Computed values

Compound, Symmetry, Functional, Result
Sn2FeZr3Hf3, "P-62m, #189", r²SCAN, states at the Fermi level per eV per atom of its element (Hf 5d) 0.95; states at the Fermi level per eV per atom of its element (Zr 4d) 0.85; states at the Fermi level per eV per atom of its element (Fe 3d) 0.84; states at the Fermi level per eV per atom of its element (Sn 5s) 0.012; states at the Fermi level per eV per atom of its element (Sn 5p) 0.18
Rh3NiTi4, "P4/mmm, #123", r²SCAN, states at the Fermi level per eV per atom of its element (Ti 3d) 1.54; states at the Fermi level per eV per atom of its element (Ni 3d) 0.79; states at the Fermi level per eV per atom of its element (Rh 4d) 0.51
Zn3IrRh2Y3, "P-62m, #189", r²SCAN, states at the Fermi level per eV per atom of its element (Y 4d) 0.60; states at the Fermi level per eV per atom of its element (Rh 4d) 0.32; states at the Fermi level per eV per atom of its element (Ir 5d) 0.31; states at the Fermi level per eV per atom of its element (Zn 3d) 0.010
SnMg2Ag3S6, "C2/m, #12", r²SCAN, states at the Fermi level per eV per atom of its element (Ag 4d) 0.46; states at the Fermi level per eV per atom of its element (Sn 5s) 0.016; states at the Fermi level per eV per atom of its element (Sn 5p) 0.034; states at the Fermi level per eV per atom of its element (S 3p) 0.70
HfU2K2S6, "C2/m, #12", r²SCAN+rVV10, states at the Fermi level per eV per atom of its element (U 6d) 0.022; states at the Fermi level per eV per atom of its element (U 5f) 0.34; states at the Fermi level per eV per atom of its element (Hf 5d) 0.023; states at the Fermi level per eV per atom of its element (S 3p) 0.014
PtSc2Si3, "Fmmm, #69", r²SCAN, states at the Fermi level per eV per atom of its element (Sc 3d) 0.89; states at the Fermi level per eV per atom of its element (Pt 5d) 0.20; states at the Fermi level per eV per atom of its element (Si 3p) 0.14
PtNbSi, "Pnma, #62", r²SCAN, states at the Fermi level per eV per atom of its element (Nb 4d) 0.90; states at the Fermi level per eV per atom of its element (Pt 5d) 0.34; states at the Fermi level per eV per atom of its element (Si 3p) 0.16
RuSc2Ge, "P4/mmm, #123", r²SCAN, states at the Fermi level per eV per atom of its element (Sc 3d) 0.33; states at the Fermi level per eV per atom of its element (Ru 4d) 0.56; states at the Fermi level per eV per atom of its element (Ge 4s) 0.059; states at the Fermi level per eV per atom of its element (Ge 4p) 0.21
ordered ScIn0.5Ga0.5, "P4/mmm, #123", r²SCAN, states at the Fermi level per eV per atom of its element (Sc 3d) 0.90; states at the Fermi level per eV per atom of its element (In 5s) 0.026; states at the Fermi level per eV per atom of its element (In 5p) 0.21; states at the Fermi level per eV per atom of its element (Ga 4s) 0.030; states at the Fermi level per eV per atom of its element (Ga 4p) 0.20
PtNi4, "I4/m, #87", r²SCAN, states at the Fermi level per eV per atom of its element (Ni 3d) 1.18; states at the Fermi level per eV per atom of its element (Pt 5d) 0.43
Ni9NbSc2, "P4/mmm, #123", r²SCAN, states at the Fermi level per eV per atom of its element (Sc 3d) 0.066; states at the Fermi level per eV per atom of its element (Nb 4d) 0.15; states at the Fermi level per eV per atom of its element (Ni 3d) 0.38
AgZr3O, "Cmcm, #63", r²SCAN, states at the Fermi level per eV per atom of its element (Zr 4d) 0.78; states at the Fermi level per eV per atom of its element (Ag 4d) 0.10; states at the Fermi level per eV per atom of its element (O 2p) 0.031
InY6Se3, "P2_1/m, #11", r²SCAN+rVV10, states at the Fermi level per eV per atom of its element (Y 4d) 0.71; states at the Fermi level per eV per atom of its element (In 5s) 0.011; states at the Fermi level per eV per atom of its element (In 5p) 0.21; states at the Fermi level per eV per atom of its element (Se 4p) 0.049
Co2Ni5Cu, Immm, r²SCAN, states at the Fermi level per eV per atom of its element (Co 3d) 0.80; states at the Fermi level per eV per atom of its element (Ni 3d) 0.87; states at the Fermi level per eV per atom of its element (Cu 3d) 0.19
In2Au3Ca, "P6/mmm, #191", r²SCAN, states at the Fermi level per eV per atom of its element (Ca 3d) 0.46; states at the Fermi level per eV per atom of its element (Au 5d) 0.070; states at the Fermi level per eV per atom of its element (In 5s) 0.063; states at the Fermi level per eV per atom of its element (In 5p) 0.35
Rh6CaGe3Si, "P-6m2, #187", r²SCAN, states at the Fermi level per eV per atom of its element (Ca 3d) 0.16; states at the Fermi level per eV per atom of its element (Rh 4d) 0.54; states at the Fermi level per eV per atom of its element (Ge 4s) 0.042; states at the Fermi level per eV per atom of its element (Ge 4p) 0.15; states at the Fermi level per eV per atom of its element (Si 3p) 0.11